Computed values

| crystal | system | theory | antimony isomer shift referenced to InSb [mm/s] | antimony nuclear quadrupole coupling e²Qq [mm/s] | principal EFG component V<sub>zz</sub> at the Sb site [×10²¹ V/m²] | asymmetry parameter of the electric field gradient at Sb |
|---|---|---|---|---|---|---|
| Heusler TiFe<sub>2</sub>Sb | 121Sb Mössbauer effect | r²SCAN | 4.23 | 0.54 | -1.23 | 0.00 |